Simulation summary

LaGaGe$_{7}$ (space group Amm2) by r2SCAN meta-GGA → calculated density 5.67 g/cc, decomposition energy (negative if stable) 115 meV atom⁻¹, cohesive energy per atom 3.94 eV/atom, total DOS at the Fermi energy 0.27 per eV per atom
CaZrPt (space group F-43m) by r2SCAN meta-GGA → calculated density 7.37 g/cc, decomposition energy (negative if stable) 349 meV atom⁻¹, cohesive energy per atom 4.97 eV/atom, total DOS at the Fermi energy 1.02 per eV per atom
hauerite (MnS$_{2}$) (space group Pa$\bar{3}$) by r2SCAN+rVV10 → calculated density 3.62 g/cc, decomposition energy (negative if stable) 59 meV atom⁻¹, cohesive energy per atom 3.94 eV/atom; vs measured: density 3.463 g/cm³ (hauerite (pyrite type), natural mineral, specific gravity)
CaNiAl$_{4}$ (space group Cmcm) by r2SCAN meta-GGA → calculated density 3.28 g/cc, cohesive energy per atom 3.94 eV/atom, total DOS at the Fermi energy 0.299 per eV per atom
Cd$_{3}$O$_{2}$Cl$_{2}$ (space group P2$_{1}$/c) by r2SCAN+rVV10 → calculated density 5.73 g/cc, decomposition energy (negative if stable) 4 meV atom⁻¹, cohesive energy per atom 3.12 eV/atom
K₂NiVCl₆ (space group No. 148) by r2SCAN+U → calculated density 2.85 g/cc, decomposition energy (negative if stable) 40 meV atom⁻¹
BaB$_{2}$S$_{4}$ (space group Cc) by r2SCAN meta-GGA → calculated density 2.93 g/cc, decomposition energy (negative if stable) 51 meV atom⁻¹, cohesive energy per atom 4.85 eV/atom
ordered Na$_{0.8}$Li$_{0.2}$F (space group R$\bar{3}$m) by r2SCAN meta-GGA → calculated density 2.85 g/cc, cohesive energy per atom 4.00 eV/atom
PdAl2 (space group Fm-3m) by r2SCAN+rVV10 → calculated density 5.22 g/cc, decomposition energy (negative if stable) 50 meV atom⁻¹, cohesive energy per atom 4.59 eV/atom, total DOS at the Fermi energy 0.36 per eV per atom
CoCl$_{2}$ (space group Pbcn) by DFT (PBE) → calculated density 3.67 g/cc, decomposition energy (negative if stable) 63 meV atom⁻¹, cohesive energy per atom 3.18 eV/atom; vs measured: CoCl2 (R-3m): density 3.35 g/cm³ (298 K), cohesive energy 3.47 eV per atom
Hf$_{2}$PtH$_{2}$ (space group I4/mmm) by r2SCAN meta-GGA → calculated density 14.66 g/cc, cohesive energy per atom 5.35 eV/atom, total DOS at the Fermi energy 0.667 per eV per atom
WTe$_{2}$ (space group Pmn2$_{1}$) by r2SCAN+rVV10 → calculated density 9.23 g/cc, cohesive energy per atom 4.58 eV/atom, total DOS at the Fermi energy 0.133 per eV per atom; vs measured: density 9.43 g/cm³
Ba2BiAcO6 (space group F-43m) by r2SCAN meta-GGA → calculated density 7.37 g/cc, cohesive energy per atom 4.92 eV/atom
LuReC2 (space group Pnma) by r2SCAN meta-GGA → calculated density 13.29 g/cc, decomposition energy (negative if stable) 85 meV atom⁻¹, cohesive energy per atom 7.09 eV/atom, total DOS at the Fermi energy 0.15 per eV per atom
Ca$_{2}$VWO$_{6}$ (space group P2$_{1}$/c) by r2SCAN meta-GGA → calculated density 5.92 g/cc, decomposition energy (negative if stable) -17 meV atom⁻¹, cohesive energy per atom 6.29 eV/atom
L21 Ru$_{2}$CrGe by DFT (PBE) → calculated density 10.04 g/cc, decomposition energy (negative if stable) -76 meV atom⁻¹, cohesive energy per atom 5.56 eV/atom, total DOS at the Fermi energy 0.04 per eV per atom
LiBa$_{2}$PtO$_{6}$ (space group Fm$\bar{3}$m) by r2SCAN meta-GGA → calculated density 7.12 g/cc, cohesive energy per atom 4.62 eV/atom
BaOs$_{4}$B$_{4}$ (space group P4$_{2}$/n) by r2SCAN meta-GGA → calculated density 13.09 g/cc, decomposition energy (negative if stable) 73 meV atom⁻¹, cohesive energy per atom 6.78 eV/atom, total DOS at the Fermi energy 0.72 per eV per atom
LiH2SI (space group Pmma) by r2SCAN+D4 → calculated density 2.82 g/cc, decomposition energy (negative if stable) 10 meV atom⁻¹
NaOH (space group Cm) by r2SCAN+rVV10 → calculated density 2.31 g/cc, decomposition energy (negative if stable) 41 meV atom⁻¹, cohesive energy per atom 3.54 eV/atom; vs measured: NaOH (Cmcm): density 2.03 g/cm³, cohesive energy 3.4539 eV per atom (298 K)
half-Heusler ZrRuSb by r2SCAN meta-GGA → calculated density 8.29 g/cc, decomposition energy (negative if stable) 60 meV atom⁻¹, cohesive energy per atom 5.51 eV/atom, total DOS at the Fermi energy 1.32 per eV per atom
SrTe$_{2}$O$_{6}$ (space group P3) by r2SCAN meta-GGA → calculated density 5.47 g/cc, cohesive energy per atom 4.19 eV/atom
NaNCSe (space group R3m) by r2SCAN meta-GGA → calculated density 2.470 g/cc, average nearest-neighbor distance 1.687 Å, unit-cell parameter a 4.191 Å, lattice constant c 16.98 Å, average Se-site bond length (first coordination sphere) 1.764 Å
Ba$_{2}$ZrReO$_{6}$ (space group I4/mcm) by r2SCAN meta-GGA → calculated density 7.68 g/cc, decomposition energy (negative if stable) 23 meV atom⁻¹, cohesive energy per atom 6.38 eV/atom